Computed values

According to r2SCAN meta-GGA, ordered Ba0.6Sr0.4 (#166) has a formation energy of 0.00 eV per atom.

According to r2SCAN+U, Li2MnCl5 (Cm) has a net magnetic moment of 0.00 μB per atom.

At the r2SCAN meta-GGA level, GaPbAg2F8 (#10) shows a mean Bader charge (Ag) of 1.06 e, a mean Bader charge (Pb) of 1.63 e, a mean Bader charge (Ga) of 2.19 e and a mean Bader charge (F) of -0.74 e.

At the r2SCAN+U level, CoY2F8 (#12) shows a mean spins with what they induce (Co) of 3 μB.

According to r2SCAN+rVV10, cubic silver (110) on a tetragonal magnesium germanium arsenide (110) substrate (remark: this method failed a lab check: work of separation) has a work of separation of 1.29 J/m².

According to r2SCAN meta-GGA, CaAgZn2Ga2 (P-3m1) has an electrons per atom (filled shells, Ga 4p) of 3.1 and a band centre from the Fermi level (filled shells, Ga 4p) of -2.72 eV.

According to r2SCAN+rVV10, C29H33BNO2P (P1) has a nearest neighbours (P–N) of 1.66 Å.

At the r2SCAN meta-GGA level, Ag2GeS3 (Cmc21) shows a thermal pressure at 300 K (a) of 1.2 MPa/K, a thermal pressure at 300 K (b) of 1.8 MPa/K and a thermal pressure at 300 K (c) of 0.51 MPa/K.

At the r2SCAN meta-GGA level, Ga2Pt3Ge (#11) shows a mean Bader basin volume (Pt) of 19.7 Å³, a mean Bader basin volume (Ga) of 11.8 Å³ and a mean Bader basin volume (Ge) of 13.5 Å³.

According to r2SCAN meta-GGA, Pt3ScGe2 (#12) has a states at the Fermi level of 0.37 per eV per atom.

According to r2SCAN with HSE06 band edges, F on the O site (F_O) in ordered Ba0.25Sr0.75O (#65) (4h site at (0.26, 0, 0.5), under the most favorable growth conditions for the defect) has a formation energy with Fermi level in mid gap of -1.09 eV.

At the r2SCAN meta-GGA level, Ga2PtLaSi (#107) shows an absorption of a small sphere in water (400 to 700 nm) of 15 μm²/μm³ and an absorption of a small sphere in water (700 to 1350 nm) of 5.1 μm²/μm³.